First-principles data

compound	symmetry	system	functional	remark	result
KNaTa2O6	Amm2, No. 38	at 5 GPa	GGA-PBEsol	without LO-TO splitting	maximum zone-center phonon frequency (no LO-TO splitting) 911 1/cm
Ba2Ca(BO3)2	C2/m, No. 12	barium-on-calcium antisite	r2SCAN with HSE06 band edges	-	acceptor ionization energy (0/1-) 5.42 eV
Cu2GaAlSe4	I-42m, No. 121	at 300 K	r²SCAN	-	lattice contribution to the thermal conductivity along a within one grain of size 100 nm 3.5 W m-1 K-1; lattice thermal conductivity κ_L of an individual 100 nm crystallite along the b axis 3.5 W m-1 K-1; lattice contribution to the thermal conductivity along c within one grain of size 100 nm 2.3 W m-1 K-1
Y11Zn4Al9	Cmmm, No. 65	-	r²SCAN	-	bare intraband plasma frequency ħω_p 2.45 eV; smallest principal value of unscreened ħω_p 1.65 eV; lowest bulk plasmon energy 13.73 eV; absorptance averaged over the solar spectrum in the opaque limit 43 %; visible transmittance T_vis at a film thickness of 10 nm 21 %; spectral width of the hyperbolic regime 0.00 eV
AgHg2AlTe4	I-42m, No. 121	-	r2SCAN + spin-orbit coupling	The undoped crystal's own electrons and holes change the coefficient by 10 μV/K or more up to 10¹⁸ per cm³ at 600 K and up to 10¹⁹ at 900 K, and the second set's often at heavier doping and lower temperature too. Those values, of which some even have their sign reversed, hang on the gap, and on giving electrons and holes the same relaxation time. r2SCAN usually makes a gap too narrow. HSE06 gives these bands a gap of 0.74 eV	intrinsic S_aa(300 K) -484 μV K⁻¹; intrinsic S_aa(600 K) -235 μV K⁻¹; intrinsic S_aa(900 K) -168 μV K⁻¹; intrinsic Seebeck coefficient along the c axis at 300 K -453 μV K⁻¹; intrinsic Seebeck coefficient along the c axis at 600 K -212 μV K⁻¹; intrinsic Seebeck coefficient along the c axis at 900 K -145 μV K⁻¹
Ca5YMg6	Immm	-	r²SCAN	-	volume-normalized absorption cross section of a small nanosphere in water (400–700 nm) 31 μm²/μm³; volume-normalized absorption cross section of a small nanosphere in water (700–1350 nm) 8.2 μm²/μm³
TaCoB3	Cmcm, No. 63	-	r²SCAN	-	stiffness coefficient c44 194 GPa; stiffness coefficient c55 224 GPa; stiffness coefficient c66 211 GPa
Ti8V2Fe	C2/m, No. 12	-	r²SCAN	-	ω_p 2.10 eV; rms electron group velocity at E_F 2.08 ×10⁵ m/s; ρλ 25.7 ×10⁻¹⁶ Ω m²; lowest plasma frequency ω_p 1.85 eV; largest intraband plasma frequency 2.30 eV; product of bulk resistivity and mean free path (ρ_0λ) along the optimal axis 21.8 ×10⁻¹⁶ Ω m²